| formula | symmetry | method | result |
|---|---|---|---|
| zinc-blende InSb | F-43m, no. 216 | MACE-MPA-0+D3(BJ) (machine-learned potential) | cell volume (Z = 4) 278.0 Å³ |
| LiSmCu2P2 | P-3m1 | DFT (r2SCAN) | cell volume 92.28 Å³; number of formula units Z 1 |
| In2GaN3 | I-4m2 | DFT (PBE) | cell volume 174.7 Å³; number of atoms in the cell 12; volume per atom 14.56 Å³ |
| TiSnO4 | I-4m2, no. 119 | MS0 | cell volume (12 atoms) 152.9 Å³; volume per atom 12.74 Å³ |
| K2SBr3F3 | Fmm2, no. 42 | SCAN | cell volume (36 atoms) 917.7 Å³; volume per atom 25.49 Å³ |
| TaW2 | Fmmm, no. 69 | DFT (PBEsol) | cell volume 194.9 Å³; number of formula units Z 4 |
| LaVMn2 | P2/c, no. 13 | DFT (r2SCAN) | cell volume 982.6 Å³; number of atoms in the cell 48 |
| Ba3RuO6 | P21/c, no. 14 | r2SCAN+rVV10 | cell volume 329.0 Å³; number of atoms in the cell 20; volume per atom 16.45 Å³ |